{"formula": "MgMoO4·H2O", "sg": "P-1", "xc": "DFT (r2SCAN)", "minimum oxygen–hydrogen bond distance d_min [Å]": 0.97, "minimum molybdenum–oxygen bond distance d_min [Å]": 1.73, "minimum magnesium–oxygen bond distance d_min [Å]": 2.03}
{"formula": "MgSeO3", "sg": "Pnma", "case": "C on O's site, site 8d at 0.18 0.08 0.36", "xc": "r²SCAN with HSE06 band edges", "full width at half maximum of the emission band at 300 K for hole capture at charge -2 [eV]": 0.65}